Ta2NbIr (P42/mmc) by r2SCAN meta-GGA → states at Fermi level with spin-orbit coupling 0.38 per eV per atom, cohesive energy with spin-orbit coupling 7.49 eV/atom
Sr5Ca3Mn5Ti3O24 (P1) by HSE06 hybrid DFT → sizes of the largest moments within atomic spheres (Mn) 2.57 μB
ZrOS (P213), O on S's site, in the growth that favours it most by r2SCAN with HSE06 band edges → formation energy with Fermi level at valence band top (charge 0) 1.29 eV
kieserite-type MgSeO4·H2O, at a temperature of 300 K by r2SCAN meta-GGA → isochoric heat capacity 2.34 MJ/(m³ K)
Ba2AlF7 (C2/c) by r2SCAN meta-GGA → elastic constant (C44) 21.0 GPa, elastic constant (C55) 17.5 GPa, elastic constant (C66) 20.6 GPa, elastic constant (C15) 4.1 GPa, elastic constant (C25) -6.3 GPa, elastic constant (C35) -3.4 GPa
Mg2AgAl3 (R-3m) by r2SCAN meta-GGA → field gradient Vzz (Mg) -0.35 ×10²¹ V/m², field gradient's asymmetry (Mg) 0.00, quadrupole coupling size (Mg) 1.68 MHz, highest NQR line (Mg) 0.505 MHz, field gradient Vzz (Ag) -1.13 ×10²¹ V/m², field gradient's asymmetry (Ag) 0.00
Ba2CaSeO6 (Fm-3m) by r2SCAN+U, scaled to measurement → energy of Mn²⁺'s emission from r2SCAN+U 2.43 eV
Ba3In2Sn2 (Immm) by r2SCAN meta-GGA → formation energy -0.7 eV per atom
Si0.72P0.28O2.14 glass by r2SCAN+rVV10 (remark: a learned potential made the glass) → density 2.35 g/cm³
LaSb3 (C2/m) by r2SCAN+rVV10 → mean interband ε2 from 800 to 2500 nm 28
Rb2KTlCl6 (P21/c) by r2SCAN+rVV10 → nearest neighbours (Tl–Cl) 2.59 Å, nearest neighbours (K–Cl) 2.99 Å, nearest neighbours (Rb–Cl) 3.26 Å
Li4CrMoO6 (C2) by HSE06 hybrid DFT → sizes of the largest moments within atomic spheres (Cr) 2.42 μB, sizes of the largest moments within atomic spheres (Mo) 0.50 μB
ordered BeTe0.5Se0.5 (I-42d) by r2SCAN meta-GGA → volume 20 Å³ per atom
a-Al0.5Y0.5O1.29N0.14/GaN heterojunction by r2SCAN with hybrid band edges (remark: a learned potential made the glass) → hole barrier 0.594 eV
AcNF (C2/m) by r2SCAN meta-GGA → electron mass (along b) 0.62 m_e, electron mass (at 3° from [101]) 1.0 m_e, electron mass (at 3° from [10−1]) 2.0 m_e
Nb2Se9 (P-1) by r2SCAN+rVV10 → vibrational free energy (50 K) 30 meV/atom, vibrational free energy (100 K) 25 meV/atom, vibrational free energy (200 K) 3 meV/atom, vibrational free energy (298 K) -29 meV/atom, vibrational free energy (600 K) -171 meV/atom, vibrational free energy (1000 K) -419 meV/atom
ScRhSn (P-62m) by r2SCAN meta-GGA → magnetic moment 0.0 μB per atom
Ac3Si2S8I (C2/c), S_I, in the growth environment that most promotes this defect by r2SCAN+rVV10 with HSE06 band edges → formation energy with Fermi level in mid gap 0.17 eV
SrAu8Al4 (I4/mmm) by r2SCAN meta-GGA → mean interband ε2 from 800 to 2500 nm 50
RbNbO3 (rubidium niobate) (P-1), (010) face, outermost layer half a layer of Rb, subsurface O, from the bulk band edges by HSE06 hybrid DFT → surface ionization energy 4.7 eV
KHfS3 (C2/c) by r2SCAN+rVV10 → energy above hull 33 meV/atom, cohesive energy 4.95 eV/atom, density 4.03 g/cm³, formation energy with spin-orbit coupling -1.578 eV/atom
Au2Al3Si5 (I-42m) by r2SCAN meta-GGA → density 5.35 g/cm³, energy above competing phases 347 meV/atom, cohesive energy 3.98 eV/atom, states at Fermi level 0.40 per eV per atom
VIr3Ga2 (P4/mmm) by r2SCAN meta-GGA → volume 14 Å³ per atom
ZnSe2O5 (Pbcn), O vacancy, site 8d at 0.2 0.21 0.16 by HSE06 hybrid DFT (remark: further charges may be stable) → transition level above valence band (+2/+1) 1.52 eV, transition level below conduction band (+2/+1) 2.88 eV, transition level above valence band (+1/0) 1.70 eV, transition level below conduction band (+1/0) 2.70 eV